Simulation summary

Within r²SCAN+rVV10, C12H30IN6NaO6 (R-3) is found to have a pressure derivative of the band gap of 115 meV/GPa, a computed V(dE_g/dV) of -1.86 eV, a computed direct band gap deformation potential ∂Eg,dir/∂ln V of -1.86 eV and an inverse volume compressibility of 16.1 GPa.
Within DFT (r2SCAN), AgRhF6 (P21/c) is found to have a pressure derivative of the band gap of 3.1 meV/GPa, a computed V(dE_g/dV) of -0.08 eV, a computed direct band gap deformation potential ∂Eg,dir/∂ln V of 0.40 eV, a d ln M/d ln V of -0.01 and an inverse volume compressibility of 26.8 GPa.
Within DFT (r2SCAN), sinoite (disilicon dinitride oxide) is found to have a pressure derivative of the band gap of 65.4 meV/GPa, a computed V(dE_g/dV) of -8.80 eV, a computed direct band gap deformation potential ∂Eg,dir/∂ln V of -8.80 eV and an inverse volume compressibility of 135 GPa.
sodium europium double molybdate (I-4) was studied in DFT (r2SCAN), where its pressure derivative of the band gap equals 45.9 meV/GPa, its computed V(dE_g/dV) equals -3.55 eV, its computed direct band gap deformation potential ∂Eg,dir/∂ln V equals -3.55 eV, its d ln M/d ln V equals 0.14 and its inverse volume compressibility equals 77.3 GPa.
Cr2O5V (I41/amd) was studied in r²SCAN+U, where its pressure derivative of the band gap equals -4.5 meV/GPa, its computed V(dE_g/dV) equals 0.79 eV, its computed direct band gap deformation potential ∂Eg,dir/∂ln V equals 0.79 eV, its d ln M/d ln V equals 0.24 and its inverse volume compressibility equals 176 GPa.
NiO6SnTa (P42nm) was studied in r²SCAN+U, where its pressure derivative of the band gap equals 7.1 meV/GPa, its computed V(dE_g/dV) equals -1.37 eV, its computed direct band gap deformation potential ∂Eg,dir/∂ln V equals -0.93 eV, its d ln M/d ln V equals 2.32 and its inverse volume compressibility equals 192 GPa.
Within DFT (r2SCAN), AgZrF6 (P-1) is found to have a pressure derivative of the band gap of 35.2 meV/GPa, a computed V(dE_g/dV) of -0.35 eV, a computed direct band gap deformation potential ∂Eg,dir/∂ln V of -0.36 eV, a d ln M/d ln V of -0.05 and an inverse volume compressibility of 9.8 GPa.
trivanadium pentoxide (P2/c) was studied in r²SCAN+U, where its pressure derivative of the band gap equals -10.8 meV/GPa, its computed V(dE_g/dV) equals 2.28 eV, its computed direct band gap deformation potential ∂Eg,dir/∂ln V equals 2.52 eV, its d ln M/d ln V equals 0.20 and its inverse volume compressibility equals 210 GPa. Experiment gives it a bulk modulus of 269 GPa (single crystal, isothermal, linear PV fit, diamond anvil cell XRD).
Within r²SCAN+U, B3Ba3O9V (R-3) is found to have a pressure derivative of the band gap of -0.9 meV/GPa, a computed V(dE_g/dV) of 0.08 eV, a computed direct band gap deformation potential ∂Eg,dir/∂ln V of -0.05 eV, a d ln M/d ln V of 0.05 and an inverse volume compressibility of 91.4 GPa.
Au2MgO4Pt (P2/m) was studied in DFT (r2SCAN), where its pressure derivative of the band gap equals -5.3 meV/GPa, its computed V(dE_g/dV) equals 0.76 eV, its computed direct band gap deformation potential ∂Eg,dir/∂ln V equals -1.40 eV and its inverse volume compressibility equals 143 GPa.
Within r²SCAN+rVV10, Al2SnTe (I-42d) is found to have a pressure derivative of the band gap of -18.3 meV/GPa, a computed V(dE_g/dV) of 0.88 eV, a computed direct band gap deformation potential ∂Eg,dir/∂ln V of 1.08 eV and an inverse volume compressibility of 48.4 GPa.
Within DFT (r2SCAN), dolomite-type B2O6SnSr (R-3) is found to have a pressure derivative of the band gap of 66.1 meV/GPa, a computed V(dE_g/dV) of -7.28 eV, a computed direct band gap deformation potential ∂Eg,dir/∂ln V of -7.13 eV and an inverse volume compressibility of 110 GPa.
Within r²SCAN+rVV10, C24H24B2O6 (P-1) is found to have a pressure derivative of the band gap of -55.4 meV/GPa, a computed V(dE_g/dV) of 0.66 eV, a computed direct band gap deformation potential ∂Eg,dir/∂ln V of 0.65 eV and an inverse volume compressibility of 11.9 GPa.
Within DFT (r2SCAN), Ca3F2Sn (Cmcm) is found to have a pressure derivative of the band gap of 30.6 meV/GPa, a computed V(dE_g/dV) of -1.37 eV, a computed direct band gap deformation potential ∂Eg,dir/∂ln V of -1.37 eV and an inverse volume compressibility of 44.8 GPa.
Within r²SCAN+U, CoF6SrZn (P-31c) is found to have a pressure derivative of the band gap of -4.5 meV/GPa, a computed V(dE_g/dV) of 0.34 eV, a computed direct band gap deformation potential ∂Eg,dir/∂ln V of 0.31 eV, a d ln M/d ln V of -0.01 and an inverse volume compressibility of 74.0 GPa.
Within r²SCAN+U, MgO4Ti2 (P1) is found to have a pressure derivative of the band gap of -8.1 meV/GPa, a computed V(dE_g/dV) of 1.35 eV, a computed direct band gap deformation potential ∂Eg,dir/∂ln V of 1.14 eV, a d ln M/d ln V of 0.29 and an inverse volume compressibility of 167 GPa.